Calculated properties

Q: What does time-dependent LDA give for orthorhombic Re2OsIr (space group No. 25)?
A: The main peak position of the TDDFT energy-loss function is 30.4 eV.

Task: estimate the hybrid DFT (HSE06) result for rhombohedral AgTaCl6 (space group No. 148).
Answer: computed VBM–CBM gap 3.35 eV

Task: estimate the r²SCAN+rVV10 result for tetragonal YRhBi2 (space group No. 129).
Answer: Y-site Vzz -2.31 ×10²¹ V/m², Y quadrupolar asymmetry parameter ηQ 0.00, Rh-site Vzz -1.95 ×10²¹ V/m² and Rh quadrupolar asymmetry parameter ηQ 0.00

Task: estimate the r²SCAN+rVV10 result for the rhombohedral MgSe(01-12) surface (space group No. 160) (terminated by half a plane of Mg over Se, from the bulk band edges).
Answer: surface EA 4.01 eV